formula	symmetry	theory	result
AsSeCl	C2/m, No. 12	PET-OMat-S+D3(BJ) (machine-learned potential)	volume of the conventional unit cell 292.1 Å³; number of formula units Z 4
Hf3Zr3MnSn2	P-62m	r2SCAN meta-GGA	volume of the unit cell 192.6 Å³; number of atoms in the cell 9
InS	Fm-3m, No. 225	DFT (PBEsol)	volume of the unit cell (8 atoms) 173.8 Å³; volume per atom 21.72 Å³
Zn2Cu2Pd	R-3m, No. 166	DFT-LDA	conventional cell volume (hexagonal axes, Z = 3) 185.8 Å³